Simulation summary

monoclinic Sc3Zr2Ni2 (C2/m, No. 12) by r²SCAN -> mean Bader basin volume V_Bader of Sc 13.2 Å3, mean Bader basin volume V_Bader of Zr 24.0 Å3, mean Bader basin volume V_Bader of Ni 25.1 Å3
tetragonal CsRbPo4 (P4/mmm, No. 123) by r²SCAN+rVV10 -> mean Bader basin volume V_Bader of Cs 41.0 Å3, mean Bader basin volume V_Bader of Rb 30.8 Å3, mean Bader basin volume V_Bader of Po 46.6 Å3
hexagonal Mg5In4 (P63/mcm, No. 193) by r²SCAN -> mean Bader basin volume V_Bader of Mg 8.6 Å3, mean Bader basin volume V_Bader of In 41.3 Å3
monoclinic Ni2Pt8Ge (C2/m, No. 12) by r²SCAN -> mean Bader basin volume V_Bader of Ni 9.9 Å3, mean Bader basin volume V_Bader of Pt 16.2 Å3, mean Bader basin volume V_Bader of Ge 11.6 Å3
monoclinic TlGa(SeO4)2 (C2/m, No. 12) by r²SCAN -> mean Bader basin volume V_Bader of Tl 30.5 Å3, mean Bader basin volume V_Bader of Ga 6.8 Å3, mean Bader basin volume V_Bader of Se 8.4 Å3, mean Bader basin volume V_Bader of O 15.5 Å3
monoclinic Ba2Ag2TeSe2 (C2/m, No. 12) by r²SCAN+rVV10 -> mean Bader basin volume V_Bader of Ag 25.4 Å3, mean Bader basin volume V_Bader of Ba 27.5 Å3, mean Bader basin volume V_Bader of Te 44.7 Å3, mean Bader basin volume V_Bader of Se 35.7 Å3
monoclinic Ta2Ni3Pt2 (C2/m, No. 12) by r²SCAN -> mean Bader basin volume V_Bader of Ta 12.4 Å3, mean Bader basin volume V_Bader of Ni 11.8 Å3, mean Bader basin volume V_Bader of Pt 18.2 Å3
orthorhombic Mo2C (Pnnm, No. 58) by r²SCAN -> mean Bader basin volume V_Bader of Mo 13.9 Å3, mean Bader basin volume V_Bader of C 9.3 Å3
tetragonal ScMgCu4In2 (P4/mmm, No. 123) by r²SCAN -> mean Bader basin volume V_Bader of Sc 10.9 Å3, mean Bader basin volume V_Bader of Mg 5.8 Å3, mean Bader basin volume V_Bader of Cu 17.4 Å3, mean Bader basin volume V_Bader of In 20.6 Å3
orthorhombic Na8Sb2Se (Immm, No. 71) by r²SCAN+rVV10 -> mean Bader basin volume V_Bader of Na 11.2 Å3, mean Bader basin volume V_Bader of Sb 70.7 Å3, mean Bader basin volume V_Bader of Se 57.6 Å3
orthorhombic ZnSe2O5 (Pbcn, No. 60) by r²SCAN -> mean Bader basin volume V_Bader of Zn 9.1 Å3, mean Bader basin volume V_Bader of Se 13.9 Å3, mean Bader basin volume V_Bader of O 14.1 Å3
monoclinic Tl3La2AcTe6 (C2/m, No. 12) by r²SCAN+rVV10 -> mean Bader basin volume V_Bader of Tl 33.1 Å3, mean Bader basin volume V_Bader of La 24.0 Å3, mean Bader basin volume V_Bader of Ac 27.6 Å3, mean Bader basin volume V_Bader of Te 47.1 Å3